First-principles data

HfZrNiIr (space group F-43m) by r2SCAN -> formation energy relative to the convex hull 82 meV/atom, cohesive energy of the solid 6.63 eV per atom, N(EF) 0.79 per eV per atom, band value of the electronic specific heat coefficient 7.44 mJ/(mol K²), D_calc 12.76 g/cm^3, energy of formation including the spin-orbit interaction -0.680 eV per atom
Sr-Mg-Pd-Al compound Sr2MgPd2Al (space group Ibam) by r2SCAN -> formation energy relative to the convex hull 21 meV/atom, cohesive energy of the solid 3.44 eV per atom, N(EF) 0.53 per eV per atom, band value of the electronic specific heat coefficient 7.44 mJ/(mol K²), D_calc 4.86 g/cm^3